- YAu₅ (space group #189): r2SCAN energy above hull 71 meV/atom, cohesive energy 3.99 eV/atom, states at Fermi level 0.46 per eV per atom, unenhanced Sommerfeld coefficient 6.60 mJ/(mol K²), density 15.58 g/cm³, formation energy with spin-orbit coupling -0.448 eV/atom
- HoCuPb (space group #186): r2SCAN (remark: 4f levels left out) energy above hull 28 meV/atom, states at Fermi level 0.12 per eV per atom, unenhanced Sommerfeld coefficient 0.84 mJ/(mol K²), density 10.98 g/cm³, formation energy with spin-orbit coupling -0.509 eV/atom
- ScPt9Al2 (space group P4/mmm): r2SCAN energy above hull 9 meV/atom, cohesive energy 6.05 eV/atom, states at Fermi level 0.63 per eV per atom, unenhanced Sommerfeld coefficient 17.9 mJ/(mol K²), density 17.05 g/cm³, formation energy with spin-orbit coupling -0.827 eV/atom
- PtSi2 (space group Cmce): r2SCAN energy above hull 130 meV/atom, cohesive energy 5.33 eV/atom, states at Fermi level 0.23 per eV per atom, unenhanced Sommerfeld coefficient 1.62 mJ/(mol K²), density 8.99 g/cm³, formation energy with spin-orbit coupling -0.324 eV/atom
- Ba2RhIn (space group Cm): r2SCAN+rVV10 energy above hull 47 meV/atom, cohesive energy 3.61 eV/atom, states at Fermi level 0.96 per eV per atom, unenhanced Sommerfeld coefficient 9.04 mJ/(mol K²), density 5.21 g/cm³
- BaGa₂As (space group #8): r2SCAN+rVV10 energy above hull 98 meV/atom, cohesive energy 3.54 eV/atom, states at Fermi level 0.07 per eV per atom, unenhanced Sommerfeld coefficient 0.68 mJ/(mol K²), density 5.81 g/cm³
- CrNiRu3 (space group P21/m): r2SCAN energy above hull 72 meV/atom, cohesive energy 5.33 eV/atom, states at Fermi level 0.68 per eV per atom, unenhanced Sommerfeld coefficient 8.00 mJ/(mol K²), density 10.75 g/cm³
- SrBi(CO₃)₂ (space group #15): r2SCAN energy above hull 87 meV/atom, cohesive energy 5.46 eV/atom, states at Fermi level 0.02 per eV per atom, unenhanced Sommerfeld coefficient 0.5 mJ/(mol K²), density 5.14 g/cm³, formation energy with spin-orbit coupling -1.799 eV/atom
- Ba₃Ir₂Zn (space group #14): r2SCAN energy above hull 47 meV/atom, cohesive energy 3.91 eV/atom, states at Fermi level 0.42 per eV per atom, unenhanced Sommerfeld coefficient 5.94 mJ/(mol K²), density 7.60 g/cm³, formation energy with spin-orbit coupling -0.256 eV/atom
- TiFe₂Pd₉ (space group #123): r2SCAN energy above hull 7 meV/atom, cohesive energy 4.57 eV/atom, states at Fermi level 0.41 per eV per atom, unenhanced Sommerfeld coefficient 11.6 mJ/(mol K²), density 10.64 g/cm³
- Ba₃Pd₂₀O₄₀ (space group #8): r2SCAN energy above hull 1 meV/atom, cohesive energy 3.98 eV/atom, states at Fermi level 0.29 per eV per atom, unenhanced Sommerfeld coefficient 42.2 mJ/(mol K²), density 6.76 g/cm³
- Ca2Pd4AgGa3 (space group P-4m2): r2SCAN energy above hull 59 meV/atom, cohesive energy 3.87 eV/atom, states at Fermi level 0.37 per eV per atom, unenhanced Sommerfeld coefficient 8.6 mJ/(mol K²), density 7.21 g/cm³